Simulation summary

ordered Mg0.5Cd0.5Te (space group Pmn2_1, orthorhombic), Ni(Mg)
functional: r2SCAN+rVV10 with HSE06 band edges
emission linewidth at 300 K for hole capture by the -1 charge state: 0.23 eV